{"compound": "Ca3Te2Se", "space_group": "No. 71", "method": "r2SCAN+rVV10", "volume per atom [Å3/atom]": 29.9}
{"compound": "KTlHfCl6", "space_group": "No. 163", "method": "r2SCAN+rVV10", "volume per atom [Å3/atom]": 31.4}
{"compound": "CsZnSb", "space_group": "No. 194", "method": "LDA", "volume per atom [Å3/atom]": 33.5}
{"compound": "Li3Sr2IrO6", "space_group": "No. 2", "method": "r²SCAN", "volume per atom [Å3/atom]": 12.5}